Simulation summary

Crystal  Symmetry  Theory  Result
PbO2  Fm-3m  r²SCAN  net magnetic moment 0.00 μB per atom
monoclinic Sn$_{3}$IrS$_{8}$ (tin iridium sulfide)  C2/m  r2SCAN+rVV10  band centre from the Fermi level (filled shells, S 3p) -2.65 eV
Sr3Ag3Au  C2/m  r²SCAN  formation energy -0.41 eV per atom
hexagonal yttrium oxide sulfide  P$\bar{3}$m1  an optimally tuned hybrid (PBE-based, with a spin-orbit correction)  computed excess of the least direct gap over the band gap, by the optimally tuned hybrid 0.21 eV